Task: estimate the r2SCAN meta-GGA result for N2SSc3 [P63/mmc].
Answer: N(E_F) 0.21 per eV per atom

Q: What does r2SCAN+rVV10 give for ordered Ba0.5Sr0.5PdAs [P-3m1]?
A: The N(E_F) is 0.65 per eV per atom.

Q: What does r2SCAN meta-GGA give for Al9Ir3La2 [Cmcm]?
A: The N(E_F) is 0.36 per eV per atom.

Task: estimate the r2SCAN meta-GGA result for AgCaPt [Imma].
Answer: N(E_F) 0.31 per eV per atom

Task: estimate the r2SCAN meta-GGA result for Au4Mn [I4/mmm].
Answer: N(E_F) 0.33 per eV per atom

Q: What does r2SCAN meta-GGA give for Co4IrS8 [C2/m]?
A: The N(E_F) is 0.11 per eV per atom.

Q: What does r2SCAN+rVV10 give for AuSb4Te7 [P-3m1]?
A: The N(E_F) is 0.29 per eV per atom.

Q: What does r2SCAN meta-GGA give for C2MoNp [Pnma]?
A: The N(E_F) is 0.45 per eV per atom.